First-principles data

We ran DFT (r2SCAN) on cubic RbCaRhH6 (F-43m) and found that its formation enthalpy is -0.5 eV/atom.
When orthorhombic Ni2RuSe6 (Pca21) is calculated with DFT (r2SCAN), the formation enthalpy is -0.4 eV/atom.